{"compound": "In3BN2P2", "space_group": "P3m1", "method": "r2SCAN+D3(BJ)", "unit cell volume [Å³]": 134.8, "number of atoms in the cell": 8}
{"compound": "ZnPt5", "space_group": "Cmmm", "method": "MACE-MPA-0 (machine-learned potential)", "unit cell volume (12 atoms) [Å³]": 183.3}
{"compound": "γ-MoC", "method": "LDA", "unit cell volume (Z = 1) [Å³]": 19.99}
{"compound": "AlInNSb", "space_group": "P3m1", "method": "PBEsol", "unit cell volume [Å³]": 85.41, "number of atoms in the cell": 4}
{"compound": "PbNi6Y12", "space_group": "Im-3", "method": "r2SCAN", "unit cell volume (Z = 2) [Å³]": 927.6, "volume per atom [Å³]": 24.41}
{"compound": "Mo2O9S", "space_group": "P-1", "method": "HSE06+D3", "unit cell volume [Å³]": 305.0, "number of formula units Z": 2}
{"compound": "CrAgO3F", "space_group": "C2/m", "method": "rVV10", "unit cell volume [Å³]": 348.2, "number of formula units Z": 4, "volume per atom [Å³]": 14.51}
{"compound": "rock salt ZrN", "space_group": "Fm-3m", "method": "PBE", "unit cell volume (8 atoms) [Å³]": 96.83}
{"compound": "PtFe3", "space_group": "P4/mmm", "method": "EAM (force field)", "unit cell volume [Å³]": 46.59, "number of formula units Z": 1, "volume per atom [Å³]": 11.65}
{"compound": "Pt2Cu3Al3", "space_group": "P-6m2", "method": "LDA", "unit cell volume [Å³]": 114.3, "number of atoms in the cell": 8}
{"compound": "Li2TaNbS6", "space_group": "R3", "method": "PBEsol", "unit cell volume (hexagonal axes) [Å³]": 560.5, "number of formula units Z": 3, "volume per atom [Å³]": 18.68}
{"compound": "Ag3K3P2", "space_group": "R-3m", "method": "r2SCAN", "unit cell volume (hexagonal axes) [Å³]": 633.4, "number of formula units Z": 3}
{"compound": "ReZrS4", "space_group": "P-6m2", "method": "vdW-DF", "unit cell volume [Å³]": 130.6, "number of atoms in the cell": 6}
{"compound": "Zn6HgCd3S10", "space_group": "Pm", "method": "PET-MAD-S 1.6+D3(BJ) (machine-learned potential)", "unit cell volume [Å³]": 430.1, "number of atoms in the cell": 20}
{"compound": "PtCo2W", "space_group": "P4/mmm", "method": "r2SCAN-L", "unit cell volume (Z = 1) [Å³]": 51.44}
{"compound": "M'-TaYO4", "method": "BLYP", "unit cell volume (12 atoms) [Å³]": 156.4, "volume per atom [Å³]": 13.04}
{"compound": "Al4PSbAs2", "space_group": "Pm", "method": "GFN1-xTB (tight binding)", "unit cell volume (8 atoms) [Å³]": 178.3}
{"compound": "InBP2", "space_group": "R3m", "method": "PET-OMAD-S (machine-learned potential)", "unit cell volume (hexagonal axes, 12 atoms) [Å³]": 213.0}
{"compound": "Li3PS4", "space_group": "I-42m", "method": "PET-MAD-S 1.6+D3(BJ) (machine-learned potential)", "unit cell volume [Å³]": 303.1, "number of atoms in the cell": 16}
{"compound": "LaWN3", "space_group": "R3m", "method": "r2SCAN", "unit cell volume (hexagonal axes) [Å³]": 196.6, "number of formula units Z": 3}
{"compound": "MoSSe", "space_group": "P-6m2", "method": "vdW-DF-cx", "unit cell volume (6 atoms) [Å³]": 112.5}
{"compound": "B2C", "space_group": "Cm", "method": "HSE06", "unit cell volume (18 atoms) [Å³]": 170.8}
{"compound": "SnAu2K2S4", "space_group": "P-1", "method": "PBE", "unit cell volume [Å³]": 531.7, "number of formula units Z": 2}
{"compound": "Ba2ZnSi2O7", "space_group": "C2/c", "method": "r2SCAN", "unit cell volume [Å³]": 714.7, "number of formula units Z": 4}